Calculated properties

1. dilithium hexafluoroiridate (Li$_{2}$IrF$_{6}$) in P4$_{2}$/mnm, tetragonal: r2SCAN shifted to the HSE06 gap calculated absorption edge offset above E$_{g}$ 0.09 eV, direct absorption edge (α = 10 μm⁻¹) 5.32 eV, coefficient of direct absorption for 589 nm light 0.77 per μm, limiting efficiency of a 0.5-micrometre-thick solar cell based on the direct absorption spectrum 10.0 %
2. Ba1 Ce1 I1 O2 in Cmcm, orthorhombic: r2SCAN+U shifted to the HSE06 gap calculated absorption edge offset above E$_{g}$ 0.41 eV, direct absorption edge (α = 10 μm⁻¹) 5.96 eV, coefficient of direct absorption for 589 nm light 0.00 per μm, limiting efficiency of a 0.5-micrometre-thick solar cell based on the direct absorption spectrum 4.7 %
3. osmium(IV) bromide (OsBr$_{4}$) in Pbca, orthorhombic: r2SCAN+rVV10 shifted to the HSE06 gap calculated absorption edge offset above E$_{g}$ 0.02 eV, direct absorption edge (α = 10 μm⁻¹) 1.05 eV, coefficient of direct absorption for 589 nm light 19 per μm, limiting efficiency of a 0.5-micrometre-thick solar cell based on the direct absorption spectrum 30.5 %
4. I4 K1 V1 in P$\bar{1}$, triclinic: r2SCAN+U+rVV10 shifted to the HSE06 gap calculated absorption edge offset above E$_{g}$ 0.18 eV, direct absorption edge (α = 10 μm⁻¹) 1.71 eV, coefficient of direct absorption for 589 nm light 4.9 per μm, limiting efficiency of a 0.5-micrometre-thick solar cell based on the direct absorption spectrum 25.8 %
5. Cr1 Cu1 Hf1 S4 in Imma, orthorhombic: r2SCAN shifted to the HSE06 gap calculated absorption edge offset above E$_{g}$ 0.06 eV, direct absorption edge (α = 10 μm⁻¹) 2.13 eV, coefficient of direct absorption for 589 nm light 9.6 per μm, limiting efficiency of a 0.5-micrometre-thick solar cell based on the direct absorption spectrum 30.5 %
6. Cs2 O12 Re1 U3 in R$\bar{3}$m, rhombohedral: r2SCAN+U shifted to the HSE06 gap calculated absorption edge offset above E$_{g}$ 1.19 eV, direct absorption edge (α = 10 μm⁻¹) 4.08 eV, coefficient of direct absorption for 589 nm light 0.00 per μm, limiting efficiency of a 0.5-micrometre-thick solar cell based on the direct absorption spectrum 2.1 %
7. Cu2MgSiSeS3 in Cm: r2SCAN shifted to the HSE06 gap calculated absorption edge offset above E$_{g}$ 0.12 eV, direct absorption edge (α = 10 μm⁻¹) 3.64 eV, coefficient of direct absorption for 589 nm light 0.00 per μm, limiting efficiency of a 0.5-micrometre-thick solar cell based on the direct absorption spectrum 6.8 %
8. Ag2 Cl8 Sr1 Tl1 in P2/m, monoclinic: r2SCAN+rVV10 shifted to the HSE06 gap calculated absorption edge offset above E$_{g}$ 0.03 eV, direct absorption edge (α = 10 μm⁻¹) 0.70 eV, limiting efficiency of a 0.5-micrometre-thick solar cell based on the direct absorption spectrum 19.1 %